Calculated properties

[DFT-r2SCAN] MgGaN [P4/nmm]: average phonon frequency of the Mg atoms = 286 1/cm, average phonon frequency of the Ga atoms = 166 1/cm, average phonon frequency of the N atoms = 472 1/cm
[DFT-r2SCAN] rhombohedral Pd3Se2 [R32, No. 155]: average phonon frequency of the Pd atoms = 131 1/cm, average phonon frequency of the Se atoms = 158 1/cm
[DFT-r2SCAN] trigonal MnCo2 [P-3m1, No. 164]: average phonon frequency of the Mn atoms = 230 1/cm, average phonon frequency of the Co atoms = 204 1/cm
[DFT-r2SCAN] rhombohedral LaCuO3 [R-3c, No. 167]: average phonon frequency of the La atoms = 125 1/cm, average phonon frequency of the Cu atoms = 275 1/cm, average phonon frequency of the O atoms = 369 1/cm
[r2SCAN+rVV10] beta-zirconium nitride bromide: average phonon frequency of the Zr atoms = 217 1/cm, average phonon frequency of the N atoms = 539 1/cm, average phonon frequency of the Br atoms = 128 1/cm
[DFT-r2SCAN] orthorhombic caesium triborate [P212121, No. 19]: average phonon frequency of the Cs atoms = 57 1/cm, average phonon frequency of the B atoms = 905 1/cm, average phonon frequency of the O atoms = 571 1/cm
[DFT-r2SCAN] monoclinic Cr5SnSe8 [Cm, No. 8]: average phonon frequency of the Cr atoms = 207 1/cm, average phonon frequency of the Sn atoms = 49 1/cm, average phonon frequency of the Se atoms = 146 1/cm
[r2SCAN+rVV10] monoclinic niobium(IV) chloride [C2/m, No. 12]: average phonon frequency of the Nb atoms = 198 1/cm, average phonon frequency of the Cl atoms = 199 1/cm
[DFT-r2SCAN] CuMg2V2O8 [P21/c]: average phonon frequency of the Cu atoms = 203 1/cm, average phonon frequency of the Mg atoms = 304 1/cm, average phonon frequency of the V atoms = 409 1/cm, average phonon frequency of the O atoms = 454 1/cm
[r2SCAN+rVV10] orthorhombic ZnBeTe2 [Pmn21, No. 31]: average phonon frequency of the Zn atoms = 147 1/cm, average phonon frequency of the Be atoms = 421 1/cm, average phonon frequency of the Te atoms = 119 1/cm
[r2SCAN+rVV10] cubic CuSc5Te8 [F-43m, No. 216]: average phonon frequency of the Cu atoms = 113 1/cm, average phonon frequency of the Sc atoms = 189 1/cm, average phonon frequency of the Te atoms = 100 1/cm
[DFT-r2SCAN] BaZnV2O7 [P21/c]: average phonon frequency of the Ba atoms = 87 1/cm, average phonon frequency of the Zn atoms = 167 1/cm, average phonon frequency of the V atoms = 412 1/cm, average phonon frequency of the O atoms = 427 1/cm
[DFT-r2SCAN] rhombohedral Cs2Ti(IO3)6 [R-3, No. 148]: average phonon frequency of the Cs atoms = 69 1/cm, average phonon frequency of the Ti atoms = 304 1/cm, average phonon frequency of the I atoms = 190 1/cm, average phonon frequency of the O atoms = 397 1/cm
[r2SCAN+rVV10] trigonal MgCdSeS [P3m1, No. 156]: average phonon frequency of the Mg atoms = 241 1/cm, average phonon frequency of the Cd atoms = 104 1/cm, average phonon frequency of the Se atoms = 151 1/cm, average phonon frequency of the S atoms = 230 1/cm
[DFT-r2SCAN] nitrate of potash phase IV: average phonon frequency of the K atoms = 120 1/cm, average phonon frequency of the N atoms = 937 1/cm, average phonon frequency of the O atoms = 457 1/cm
[r2SCAN+rVV10] tetragonal Ag2MgSnSe4 [I-4, No. 82]: average phonon frequency of the Ag atoms = 72 1/cm, average phonon frequency of the Mg atoms = 247 1/cm, average phonon frequency of the Sn atoms = 141 1/cm, average phonon frequency of the Se atoms = 142 1/cm
[r2SCAN+rVV10] orthorhombic Ba2OTe [Cmcm, No. 63]: average phonon frequency of the Ba atoms = 86 1/cm, average phonon frequency of the O atoms = 277 1/cm, average phonon frequency of the Te atoms = 80 1/cm
[r2SCAN+rVV10] rhombohedral KPt2Se3 [R-3m, No. 166]: average phonon frequency of the K atoms = 102 1/cm, average phonon frequency of the Pt atoms = 126 1/cm, average phonon frequency of the Se atoms = 177 1/cm
[DFT-r2SCAN] trigonal Ca3Cu2Zn2As4 [P-3m1, No. 164]: average phonon frequency of the Ca atoms = 168 1/cm, average phonon frequency of the Cu atoms = 143 1/cm, average phonon frequency of the Zn atoms = 132 1/cm, average phonon frequency of the As atoms = 158 1/cm
[DFT-r2SCAN] hexagonal K3DySi2O7 [P63/mcm, No. 193]: average phonon frequency of the K atoms = 128 1/cm, average phonon frequency of the Dy atoms = 148 1/cm, average phonon frequency of the Si atoms = 596 1/cm, average phonon frequency of the O atoms = 453 1/cm